Computed values

HSE06 hybrid DFT run on Fr2Si4O9 (P63/m) finished: computed band-gap energy = 6.41 eV
DD-RSH-CAM run on tetragonal Sr2TaNbN2O4 (P4cc, #103) finished: computed band-gap energy = 3.42 eV
HSE06 hybrid DFT run on Ba0.5Sr0.5S3 (P-421m, #113), random solid solution finished: computed band-gap energy = 2.52 eV
r2SCAN meta-GGA run on tetragonal MnIrAl2 (P4/mmm, #123) finished: computed band-gap energy = 0.00 eV
r2SCAN+rVV10 run on rhombohedral Cs2HI (R-3m, #166) finished: computed band-gap energy = 3.27 eV
HSE06 hybrid DFT run on tetragonal CsKVF2Br4 (I-4m2, #119) finished: computed band-gap energy = 2.58 eV
G0W0 with spin-orbit coupling run on 2H-MoSe2 finished: computed band-gap energy = 1.30 eV [experimental value: band gap = 1.1 eV (2H, indirect, bulk)]
HSE06 hybrid DFT run on rhombohedral LaPdAs2 (R-3m, #166) finished: computed band-gap energy = 0.00 eV
HSE06 hybrid DFT run on monoclinic Li4MnOF5 (C2/m, #12) finished: computed band-gap energy = 3.91 eV
HSEsol run on (0 0 1)-oriented monoclinic CaLaCuTe3 surface (P21/m, #11), 9.6 Å thick film finished: computed band-gap energy = 1.50 eV
HSE06 hybrid DFT run on monoclinic CeSc3S6 (P21/m, #11) finished: computed band-gap energy = 1.39 eV
HSE06 hybrid DFT run on wurtzite-stannite Cu2HgGeS4 finished: computed band-gap energy = 1.24 eV [experimental value: band gap = 1.6 eV (high-temperature orthorhombic)]
r2SCAN+rVV10 run on hexagonal Cs2K12Se7 (P-6, #174) finished: computed band-gap energy = 2.41 eV
HSE06 hybrid DFT run on MgAg3, thin film exposing the (0001) face, thickness of about 7 Å, with substitution of the outermost Ag by Cu finished: computed band-gap energy = 0.00 eV
r2SCAN meta-GGA run on orthorhombic AlTaO4 (Pbcn, #60) finished: computed band-gap energy = 3.90 eV
DFT (PBEsol) run on rhombohedral CrMo2C2 (R-3m, #166) finished: computed band-gap energy = 0.00 eV